DFT results

Calculations on antisite Te on the Sb sublattice (Te_Sb) in ScSb₃Te₆ in R-3m with r2SCAN+rVV10 with HSE06 band edges yield an E_ZPL (electron capture, initial charge 0) of 0.68 eV, a Franck-Condon shift d_FC for capture of an electron by a center of charge 0 of 0.47 eV, an average phonon energy for electron capture in charge state 0 of 7 meV, a lower-bound Huang-Rhys factor for capture of an electron by the defect with charge 0 of 64.9 and a classical activation energy for non-radiative electron capture by a centre of charge 0 of 0.02 eV. With r2SCAN with HSE06 band edges, we obtain for O vacancy in DyNbO4 in I41/a (in the growth that favours it most) (remark: further charges may be stable) a charge-state +2 formation energy (E_F at the VB maximum) of -5.52 eV, a charge-state +1 formation energy (E_F at the VB maximum) of -2.29 eV and a charge-state 0 formation energy (E_F at the VB maximum) of 1.73 eV. With DFT (r2SCAN), we obtain for ZrRhZnAl in F-43m an average Bader volume per Zr atom of 13.4 Å^3, an average Bader volume per Rh atom of 24.1 Å^3, an average Bader volume per Zn atom of 15.8 Å^3 and an average Bader volume per Al atom of 10.1 Å^3. With DFT (r2SCAN), we obtain for the (10-1) La₃AlCrS₇ surface in P2₁ (0.5 S (out of LaS) termination above half a plane of Cr, S, S, LaS₀.₅ (out of LaS) and LaS) an outward relaxation of surface S atoms relative to the slab center of -0.28 Å. With r2SCAN+rVV10, we obtain for GaF in P4/nmm an E_form of -1.65 eV atom⁻¹. Calculations on CaGa₂VO₆ in C2/c with r2SCAN+U yield an E(VB) − E(VB−1) in the spin channel of the valence-band maximum of 0.00 eV. Calculations on CsNaI₂ in P4/nmm with DFT (r2SCAN) yield a lowest zone-center optical phonon frequency (negative if imaginary) of 17.76 cm^-1. Calculations on the I4/mmm ZrH₂(101)/Ia-3 Dy₂O₃(110) interface with r2SCAN+rVV10 yield a minimum atom–atom distance between film and substrate of 2.11 Å and an interfacial dipole of 1.90 eV. With DFT (r2SCAN), we obtain for GaAlN₂ in I-42d (remark: doubtful: two programs disagree under PBEsol) a c-axis lattice thermal conductivity at 300 K of 100.2 W/(m K). With r2SCAN+rVV10, we obtain for the I4₁md TaAs(001)/Fm-3m TiN(100) interface, fit 2 a minimum atom–atom distance between film and substrate of 2.15 Å. Calculations on Ta6FeC3S6 in C2/m with DFT-LDA (remark: doubtful: it includes the strain energy of another functional's geometry) yield an E_form of -1.04 eV atom⁻¹. With DFT (r2SCAN), we obtain for SrAg₂O₂ in I4₁/amd a r2SCAN gap without SOC of 1.79 eV. Calculations on CuHg(SeO₃)₂ in P2₁/c with PBE0 yield a theoretical direct band gap of 4.62 eV. Calculations on Na₄TeO₅ in I4 with mBJ yield an average electron effective mass of 0.96 m_0. Calculations on Al on Zr's site in BaZrN2 in P4/nmm with hybrid DFT (HSE06) yield an acceptor ionization energy (−1/0) of 0.65 eV and a (−1/0) CTL below the CBM of 1.42 eV. With DFT (PBEsol), we obtain for TaNbCo₂Si₂ in P-4m2 a volume of 14.4 Å3/atom. Calculations on La₃GeN₂ in I4/mmm with mBEEF yield a near-Fermi-level density of states (DOS, window half-width ≈ 0.2 eV) of 0.600 states/eV per atom. Calculations on the (001) surface of CaFePN in P4/nmm (ending in CaN over P) with DFT (r2SCAN) yield an outward relaxation of surface Ca atoms relative to the slab center of -0.06 Å and an outward relaxation of surface N atoms relative to the slab center of 0.00 Å. Calculations on InGaSb2 in R3m with DFT (r2SCAN) yield a ρ of 5.548 g cm⁻³, an avg. NN distance r_NN of 2.716 Å, a lattice parameter along the a axis of 4.486 Å, a lattice constant c of 44.11 Å and a mean distance d_avg of the 4 nearest atoms from the Sb site of 2.752 Å. With hybrid DFT (HSE06), we obtain for Hf₂RuAu in Fm-3m a volume of 18.3 Å3/atom. Calculations on NiAsO3 in P21/c with r2SCAN+U yield a bulk modulus B_0 of 99 GPa. Calculations on sodium pyrosilicate in C2/m with sX-LDA yield a theoretical minimum direct band gap of 3.771 eV. Calculations on K₂CdPb in Cmcm with hybrid DFT (HSE06) yield a theoretical direct band gap of 0.43 eV, a theoretical fundamental gap including spin–orbit effects of 0.36 eV and a theoretical spin-orbit-corrected direct band-gap energy of 0.59 eV. With r2SCAN + spin-orbit coupling, we obtain for Ba₂OTe in Cmcm a VB spin splitting of 0.00 meV, a k-linear spin-splitting coefficient of the valence band of 0.00 eV Å, a spin splitting of the conduction band of 0.00 meV and a k-linear conduction-band spin-splitting coefficient of 0.00 eV Å. Calculations on p-type carriers in C₂H₃CuN₄ in P2₁/c with r2SCAN + spin-orbit coupling yield a S at carrier concentration 1e+18 cm⁻³ and T = 300 K of 718 uV/K, a S at carrier concentration 1e+19 cm⁻³ and T = 300 K of 520 uV/K, a S at carrier concentration 1e+20 cm⁻³ and T = 300 K of 321 uV/K and a S at carrier concentration 1e+21 cm⁻³ and T = 300 K of 124 uV/K. Calculations on C₁₅H₁₈N₂O₃ in P-1 with r2SCAN+rVV10 yield a volume of 8.3 Å3/atom. With N12, we obtain for Zr3NbAl2C2 in P3m1 a near-Fermi-level density of states (DOS, window half-width ≈ 0.2 eV) of 0.370 states/eV per atom. With r2SCAN+U, we obtain for Ba3Al2MoO8 in P-3m1 an energy above hull (E_hull) of 81 meV atom⁻¹ and a ρ of 5.56 g cm⁻³. With HSE12s, we obtain for B6As5Sb in Cm (+1% biaxial strain in the (001) plane) a theoretical E_gap of 1.40 eV. With DFT (r2SCAN), we obtain for Zn2SnS4 in P-42m a volume of 22.3 Å3/atom. Calculations on AuTeI in P2₁/c with r2SCAN+rVV10 shifted to the HSE06 gap yield a n_∞ of 3.48, a clamped-ion dielectric permittivity ε(∞) of 12.1, a RI at 589 nm of 4.55, a long-wavelength Δn of 0.842, an optical anisotropy Δn (589 nm) of 0.803 and a direct-transition absorption onset at α = 1 × 10⁴ cm⁻¹ of 1.46 eV. Calculations on Ru₂CuAl₃ in P4/nmm with DFT-LDA (remark: doubtful: it includes the strain energy of another functional's geometry) yield an E_form of -0.55 eV atom⁻¹.